Computed values

| formula | symmetry | theory | result |
|---|---|---|---|
| Y2NiPd | #31 | r2SCAN meta-GGA | principal EFG component V_zz at the Ni site 2.89 ×10²¹ V/m²; (V_xx − V_yy)/V_zz at the Ni site 0.73; magnitude of e²qQ/h at the Ni site 11.3 MHz; highest nuclear quadrupole resonance frequency of nickel 6.15 MHz; principal EFG component V_zz at the Pd site -7.27 ×10²¹ V/m²; (V_xx − V_yy)/V_zz at the Pd site 0.48 |
| Ag2Zn4Ga | #12 | r2SCAN meta-GGA | principal EFG component V_zz at the Zn site 3.43 ×10²¹ V/m²; (V_xx − V_yy)/V_zz at the Zn site 0.17; magnitude of e²qQ/h at the Zn site 10.1 MHz; highest nuclear quadrupole resonance frequency of zinc 3.02 MHz; principal EFG component V_zz at the Ga site -3.74 ×10²¹ V/m²; (V_xx − V_yy)/V_zz at the Ga site 0.98 |
| Li4ZrF8 | #62 | r2SCAN meta-GGA | principal EFG component V_zz at the Zr site -4.55 ×10²¹ V/m²; (V_xx − V_yy)/V_zz at the Zr site 0.55; magnitude of e²qQ/h at the Zr site 19.4 MHz; highest nuclear quadrupole resonance frequency of zirconium 5.52 MHz |
| ScMn2Al4 | #139 | r2SCAN meta-GGA | principal EFG component V_zz at the Sc site 1.05 ×10²¹ V/m²; (V_xx − V_yy)/V_zz at the Sc site 0.07; magnitude of e²qQ/h at the Sc site 5.61 MHz; highest nuclear quadrupole resonance frequency of scandium 1.20 MHz; principal EFG component V_zz at the Mn site -7.02 ×10²¹ V/m²; (V_xx − V_yy)/V_zz at the Mn site 0.04 |
| Tl4GeBr6 | P4/mnc | r2SCAN+rVV10 | principal EFG component V_zz at the Tl site -4.27 ×10²¹ V/m²; (V_xx − V_yy)/V_zz at the Tl site 0.48; principal EFG component V_zz at the Ge site -3.48 ×10²¹ V/m²; (V_xx − V_yy)/V_zz at the Ge site 0.00; magnitude of e²qQ/h at the Ge site 16.5 MHz; highest nuclear quadrupole resonance frequency of germanium 2.75 MHz |
| NaAl5Ti2O12 | #55 | r2SCAN meta-GGA | principal EFG component V_zz at the Na site -1.58 ×10²¹ V/m²; (V_xx − V_yy)/V_zz at the Na site 0.40; magnitude of e²qQ/h at the Na site 3.97 MHz; highest nuclear quadrupole resonance frequency of sodium 2.04 MHz; principal EFG component V_zz at the Ti site 1.47 ×10²¹ V/m²; (V_xx − V_yy)/V_zz at the Ti site 0.13 |
| La8AsP3Se4 | R-3m | r2SCAN+rVV10 | principal EFG component V_zz at the As site 1.07 ×10²¹ V/m²; (V_xx − V_yy)/V_zz at the As site 0.00; magnitude of e²qQ/h at the As site 8.05 MHz; highest nuclear quadrupole resonance frequency of arsenic 4.02 MHz; principal EFG component V_zz at the P site 0.45 ×10²¹ V/m²; (V_xx − V_yy)/V_zz at the P site 0.05 |
| Sr8Ag2In | C2/m | r2SCAN meta-GGA | principal EFG component V_zz at the Ag site -1.98 ×10²¹ V/m²; (V_xx − V_yy)/V_zz at the Ag site 0.24; principal EFG component V_zz at the In site 1.38 ×10²¹ V/m²; (V_xx − V_yy)/V_zz at the In site 0.06; magnitude of e²qQ/h at the In site 25.7 MHz; highest nuclear quadrupole resonance frequency of indium 4.28 MHz |
| SeI3 | #12 | r2SCAN+rVV10 | principal EFG component V_zz at the Se site -26.9 ×10²¹ V/m²; (V_xx − V_yy)/V_zz at the Se site 0.98 |
| Ta2CrCo3 | #166 | r2SCAN meta-GGA | principal EFG component V_zz at the Ta site -2.87 ×10²¹ V/m²; (V_xx − V_yy)/V_zz at the Ta site 0.00; magnitude of e²qQ/h at the Ta site 220 MHz; highest nuclear quadrupole resonance frequency of tantalum 47.1 MHz; principal EFG component V_zz at the Cr site -1.85 ×10²¹ V/m²; (V_xx − V_yy)/V_zz at the Cr site 0.00 |
| irarsite (IrAsS) | #198 | r2SCAN meta-GGA | principal EFG component V_zz at the As site 27.1 ×10²¹ V/m²; (V_xx − V_yy)/V_zz at the As site 0.00; magnitude of e²qQ/h at the As site 204 MHz; highest nuclear quadrupole resonance frequency of arsenic 102 MHz; principal EFG component V_zz at the S site 5.04 ×10²¹ V/m²; (V_xx − V_yy)/V_zz at the S site 0.00 |
| HfCrCo | #74 | r2SCAN meta-GGA | principal EFG component V_zz at the Hf site -6.71 ×10²¹ V/m²; (V_xx − V_yy)/V_zz at the Hf site 0.44; magnitude of e²qQ/h at the Hf site 547 MHz; highest nuclear quadrupole resonance frequency of hafnium 115 MHz; principal EFG component V_zz at the Cr site 3.27 ×10²¹ V/m²; (V_xx − V_yy)/V_zz at the Cr site 0.90 |